Simulation summary

Q: What does r²SCAN+U give for VWO4 (Pbcn)?
A: The cell volume per atom is 10.6 Å3/atom.